Calculated properties

Q: What does r2SCAN+rVV10 give for Ce2PdCuSb4 [P-4m2]?
A: The energy above hull is 0.0 meV/atom, the cohesive energy is 4.41 eV/atom, the states at Fermi level is 0.68 per eV per atom, the unenhanced Sommerfeld coefficient is 12.72 mJ/(mol K²), the density is 8.11 g/cm³ and the formation energy with spin-orbit coupling is -0.856 eV/atom.